{"compound": "IrPTe", "space_group": "Pbca", "method": "r2SCAN shifted to the HSE06 gap", "calculated absorption onset relative to the band gap [eV]": 0.21, "direct absorption onset at α = 10 μm⁻¹ [eV]": 2.29, "direct-transition absorption coefficient α(589 nm) [per μm]": 5.5, "ideal PCE at 0.5 μm absorber thickness (direct transitions only) [%]": 25.4}
{"compound": "CsRb2PuCl8", "space_group": "P2/m", "method": "r2SCAN+rVV10 shifted to the HSE06 gap", "calculated absorption onset relative to the band gap [eV]": 0.03, "direct absorption onset at α = 10 μm⁻¹ [eV]": 3.03, "direct-transition absorption coefficient α(589 nm) [per μm]": 0.00, "ideal PCE at 0.5 μm absorber thickness (direct transitions only) [%]": 5.1}
{"compound": "Rb2TiBr5Cl", "space_group": "I4mm", "method": "r2SCAN+rVV10 shifted to the HSE06 gap", "calculated absorption onset relative to the band gap [eV]": 0.12, "direct absorption onset at α = 10 μm⁻¹ [eV]": 3.01, "direct-transition absorption coefficient α(589 nm) [per μm]": 0.00, "ideal PCE at 0.5 μm absorber thickness (direct transitions only) [%]": 8.7}
{"compound": "CaBi2Se4", "space_group": "R-3m", "method": "r2SCAN shifted to the HSE06 gap + SOC", "calculated absorption onset relative to the band gap [eV]": 0.14, "direct absorption onset at α = 10 μm⁻¹ [eV]": 1.59, "direct-transition absorption coefficient α(589 nm) [per μm]": 21, "ideal PCE at 0.5 μm absorber thickness (direct transitions only) [%]": 17.7}
{"compound": "KAgZrSe3", "space_group": "Cmcm", "method": "r2SCAN+rVV10 shifted to the HSE06 gap", "calculated absorption onset relative to the band gap [eV]": 0.07, "direct absorption onset at α = 10 μm⁻¹ [eV]": 2.16, "direct-transition absorption coefficient α(589 nm) [per μm]": 8.1, "ideal PCE at 0.5 μm absorber thickness (direct transitions only) [%]": 30.7}
{"compound": "hafnium oxysulfide", "space_group": "P4/nmm", "method": "r2SCAN shifted to the HSE06 gap", "calculated absorption onset relative to the band gap [eV]": 0.82, "direct absorption onset at α = 10 μm⁻¹ [eV]": 3.66, "direct-transition absorption coefficient α(589 nm) [per μm]": 0.070, "ideal PCE at 0.5 μm absorber thickness (direct transitions only) [%]": 8.6}
{"compound": "Cs2PtP2", "space_group": "Cmcm", "method": "r2SCAN+rVV10 shifted to the HSE06 gap", "calculated absorption onset relative to the band gap [eV]": 0.48, "direct absorption onset at α = 10 μm⁻¹ [eV]": 2.22, "direct-transition absorption coefficient α(589 nm) [per μm]": 1.7, "ideal PCE at 0.5 μm absorber thickness (direct transitions only) [%]": 19.6}
{"compound": "C4H20I8N2O4Sb2", "space_group": "P2_1/c", "method": "r2SCAN+rVV10 shifted to the HSE06 gap", "calculated absorption onset relative to the band gap [eV]": 0.04, "direct absorption onset at α = 10 μm⁻¹ [eV]": 2.83, "direct-transition absorption coefficient α(589 nm) [per μm]": 0.00, "ideal PCE at 0.5 μm absorber thickness (direct transitions only) [%]": 9.7}